Calculated properties

According to r2SCAN, ThSiO [Cmcm] has a ρ of 8.46 g/cm³, an atomisation energy per atom of 6.88 eV atom⁻¹ and a total DOS at the Fermi energy of 0.149 per eV per atom. At the r2SCAN+rVV10 level, glassy silicon calcium phosphorus boron oxide (Si₀.₅₂Ca₀.₂₉P₀.₁₁B₀.₀₈O₁.₇₂₅) (remark: a learned potential made the glass) shows a mass density of 2.57 g/cm³. According to r2SCAN, Tb2Mg3Ni2 [Cmmm] has a ρ of 5.62 g/cm³, an energy above the convex hull of competing phases of -3 meV per atom and a total DOS at the Fermi energy of 0.63 per eV per atom. According to r2SCAN+rVV10, triclinic Al₂Sn₂O₅ [P1̄] has a ρ of 5.52 g/cm³, an energy above the convex hull of competing phases of 62 meV per atom and an atomisation energy per atom of 5.65 eV atom⁻¹. At the r2SCAN level, orthorhombic MnVO₄ [Imma] shows a ρ of 4.55 g/cm³, an energy above the convex hull of competing phases of 8 meV per atom and an atomisation energy per atom of 5.55 eV atom⁻¹. According to r2SCAN, cubic VAsO₄ [P2₁3] has a ρ of 3.58 g/cm³, an energy above the convex hull of competing phases of -2 meV per atom and an atomisation energy per atom of 5.13 eV atom⁻¹. At the r2SCAN+rVV10 level, monoclinic Li₂ZnGaAlS₅ [C2] shows a ρ of 2.86 g/cm³, an energy above the convex hull of competing phases of 15 meV per atom and an atomisation energy per atom of 3.95 eV atom⁻¹. According to r2SCAN+rVV10, Bi2SnTe5 [C2/m] has a ρ of 7.19 g/cm³, an energy above the convex hull of competing phases of 15 meV per atom, an atomisation energy per atom of 2.86 eV atom⁻¹ and a total DOS at the Fermi energy of 0.20 per eV per atom. At the r2SCAN+rVV10 level, monoclinic YSn₂TaN₄ [C2/m] shows a ρ of 6.94 g/cm³, an energy above the convex hull of competing phases of 194 meV per atom and an atomisation energy per atom of 5.64 eV atom⁻¹. According to r2SCAN, monoclinic Hf₃ZrO [C2/c] has a ρ of 11.55 g/cm³, an energy above the convex hull of competing phases of 14 meV per atom, an atomisation energy per atom of 6.71 eV atom⁻¹ and a total DOS at the Fermi energy of 0.456 per eV per atom. At the r2SCAN level, tetragonal Sc₄PTe₄ [I4/m] shows a ρ of 4.985 g/cm³, an average nearest-neighbor distance ⟨d_NN⟩ of 2.717 angstrom, a unit-cell parameter a of 9.009 angstrom, a c of 5.919 angstrom and an average distance from the P site to its 4 nearest neighbors of 2.564 angstrom. In the lab, MnGeAl (P4/nmm) shows a density of 5.65 g/cm³ (tetragonal) and a = 3.914, c = 5.933 Å (Cu2Sb type). According to PBEsol, Cu2Sb-type MnGeAl has a ρ of 5.996 g/cm³, an average nearest-neighbor distance ⟨d_NN⟩ of 2.540 angstrom, a unit-cell parameter a of 2.771 angstrom, a c of 11.15 angstrom and an average distance from the Ge site to its 14 nearest neighbors of 3.054 angstrom. At the r2SCAN level, Pd2Au3 [P-3m1] shows a ρ of 16.20 g/cm³, an energy above the convex hull of competing phases of 47 meV per atom, an atomisation energy per atom of 3.75 eV atom⁻¹ and a total DOS at the Fermi energy of 0.48 per eV per atom. According to r2SCAN+rVV10, glassy HfZrON (19.9 at.% Hf, 16.9 at.% Zr, 42.3 at.% O and 20.9 at.% N) (remark: a learned potential made the glass) has a mass density of 7.81 g/cm³. At the r2SCAN level, tetragonal TiCu₂P [I4₁/amd] shows a ρ of 6.73 g/cm³, an energy above the convex hull of competing phases of 27 meV per atom, an atomisation energy per atom of 4.60 eV atom⁻¹ and a total DOS at the Fermi energy of 0.50 per eV per atom. According to r2SCAN+rVV10, amorphous Si80La20 oxynitride with 53% N (remark: a learned potential made the glass) has a mass density of 3.708 g/cm³, a Young's modulus (Y) of 129.286 GPa, an average cation coordination number of 4.573, an average bond length d_avg of 1.959 angstrom and a per-atom formation energy of -2.083 eV atom⁻¹. According to r2SCAN+rVV10, tetragonal LaAuSb₂ [P4/nmm] has a ρ of 9.23 g/cm³, an energy above the convex hull of competing phases of 30 meV per atom, an atomisation energy per atom of 4.28 eV atom⁻¹ and a total DOS at the Fermi energy of 0.24 per eV per atom. According to r2SCAN, tetragonal LaFeGa₆ [P4/mmm] has a ρ of 6.88 g/cm³, an energy above the convex hull of competing phases of 16 meV per atom, an atomisation energy per atom of 3.58 eV atom⁻¹ and a total DOS at the Fermi energy of 0.34 per eV per atom. Experimentally, ScF3 (Pm-3m) has a density of 2.5 g/cm³. According to PBEsol, ScF3 [P63/mmc] has a ρ of 4.325 g/cm³, an average nearest-neighbor distance ⟨d_NN⟩ of 2.101 angstrom, a unit-cell parameter a of 3.738 angstrom, a c of 6.470 angstrom and an average distance from the Sc site to its 11 nearest neighbors of 2.302 angstrom. According to r2SCAN, hexagonal Ti₃Ru₅ [P6̄m2] has a ρ of 9.314 g/cm³, an average nearest-neighbor distance ⟨d_NN⟩ of 2.621 angstrom, a unit-cell parameter a of 2.830 angstrom, a c of 16.68 angstrom and an average distance from the Ti site to its 12 nearest neighbors of 2.743 angstrom. At the PBEsol level, monoclinic HfTeS [C2/m] shows a ρ of 7.21 g/cm³, an energy above the convex hull of competing phases of 3 meV per atom and a total DOS at the Fermi energy of 0.14 per eV per atom. At the r2SCAN level, monoclinic ordered LiTlS₀.₅Te₁.₅ [C2] shows a ρ of 5.533 g/cm³, an average nearest-neighbor distance ⟨d_NN⟩ of 2.599 angstrom, a unit-cell parameter a of 13.92 angstrom, a lattice constant b of 6.410 angstrom, a c of 6.239 angstrom and a conventional unit cell angle β of 115.5 degrees. At the r2SCAN level, monoclinic Al₂TaO₅ [P2₁/c] shows a ρ of 6.61 g/cm³, an energy above the convex hull of competing phases of 195 meV per atom and an atomisation energy per atom of 6.64 eV atom⁻¹. At the r2SCAN+U+rVV10 level, monoclinic CsMoReO₇ [Cc] shows a ρ of 5.52 g/cm³ and an energy above the convex hull of competing phases of 45 meV per atom. At the r2SCAN level, VNbO4 [C2/c] shows a ρ of 5.696 g/cm³, an average nearest-neighbor distance ⟨d_NN⟩ of 1.940 angstrom, a unit-cell parameter a of 6.550 angstrom, a lattice constant b of 10.23 angstrom, a c of 4.862 angstrom and a conventional unit cell angle β of 131.9 degrees. According to rVV10, monoclinic BaO₄ [P2/m] has a ρ of 4.261 g/cm³, an average nearest-neighbor distance ⟨d_NN⟩ of 1.639 angstrom, a unit-cell parameter a of 3.893 angstrom, a lattice constant b of 4.286 angstrom, a c of 4.839 angstrom and a conventional unit cell angle β of 103.7 degrees. According to PBEsol, Rb2Li2ZrS4 [P1] has a ρ of 2.865 g/cm³, an average nearest-neighbor distance ⟨d_NN⟩ of 2.560 angstrom, a unit-cell parameter a of 7.314 angstrom, a lattice constant b of 8.274 angstrom and a c of 8.463 angstrom. At the r2SCAN+rVV10 level, Hg5Cd5Te2S8 [C2] shows a ρ of 6.41 g/cm³, an energy above the convex hull of competing phases of 30 meV per atom and an atomisation energy per atom of 2.47 eV atom⁻¹. At the r2SCAN level, monoclinic Ba₃Si₂As₄ [C2/c] shows a ρ of 4.61 g/cm³, an energy above the convex hull of competing phases of -13 meV per atom and an atomisation energy per atom of 3.99 eV atom⁻¹. According to r2SCAN+rVV10, glassy niobium silicon titanium oxide (Nb₀.₅₈Si₀.₃₅Ti₀.₀₇O₂.₂₉) (remark: a learned potential made the glass) has a mass density of 3.48 g/cm³. Experiment gives Ta3P (P42/n) a density of 14.746 g/cm³ (X-ray). According to r2SCAN, α-Ta₃P has a ρ of 14.68 g/cm³, an energy above the convex hull of competing phases of -54 meV per atom, an atomisation energy per atom of 7.48 eV atom⁻¹ and a total DOS at the Fermi energy of 0.50 per eV per atom. At the r2SCAN level, monoclinic Co₁₅RuAl₁₅B [Cm] shows a ρ of 6.47 g/cm³, an energy above the convex hull of competing phases of 51 meV per atom, an atomisation energy per atom of 4.77 eV atom⁻¹ and a total DOS at the Fermi energy of 0.15 per eV per atom.